First-principles data

- RhSnCl$_5$ (P2$_1$, monoclinic), point defect In$_{Sn}$: the study of a defect (r2SCAN+rVV10, along one configuration coordinate) (remark: relaxed again to a volume 9% smaller than its try's) room-temperature linewidth of the acceptor emission band 0.25 eV, Huang–Rhys parameter S of the defect center 6.7